Simulation summary

formula  space group  method  result
orthorhombic NbNiPd₂  No. 59  DFT-r2SCAN  mean Bader charge on niobium atoms 1.44 e; mean Bader charge on nickel atoms -0.25 e; mean Bader charge on palladium atoms -0.59 e
R3m InSe(0001) on F-43m BeSe(111)A, fit 2  -  r2SCAN+rVV10  work of separation 0.245 J/m²; minimum distance across the interface d_min 3.17 Å; interface dipole potential -0.0250 eV